{"compound": "rhombohedral perovskite LaAlO₃", "system": "nitrogen atom occupying an oxygen lattice site neighboring a vacancy on the lanthanum sublattice", "method": "DFT-r2SCAN", "lowest energy found relative to the nearest pair (charge -4, 4.56 Å apart) [eV]": -0.12, "lowest energy found relative to the nearest pair (charge -4, 4.64 Å apart) [eV]": -0.14, "lowest energy found relative to the nearest pair (charge -4, 4.65 Å apart) [eV]": -0.14, "lowest energy found relative to the nearest pair (charge -4, 4.74 Å apart) [eV]": -0.16}
{"compound": "zincblende GaAs", "system": "beryllium atom occupying a gallium lattice site neighboring a beryllium atom occupying a gallium lattice site", "method": "DFT-r2SCAN", "lowest energy found relative to the nearest pair (charge -2, 5.67 Å apart) [eV]": -0.11}
{"compound": "wurtzite AlN", "space_group": "P6₃mc", "system": "calcium atom occupying an aluminum lattice site neighboring a silicon atom occupying an aluminum lattice site", "method": "DFT-r2SCAN", "lowest energy found relative to the nearest pair (charge 0, 4.37 Å apart) [eV]": 0.29}